Simulation summary

Sc3RhIr2 [P-3m1] / r²SCAN / E_hull 1 meV atom⁻¹ / cohesive energy per atom 6.41 eV per atom / density of states at the Fermi energy 0.26 per eV per atom / unrenormalised electronic heat capacity coefficient 3.72 mJ/(mol K²) / density 10.4 g/cm3 / heat of formation with spin-orbit effects included -1.099 eV per atom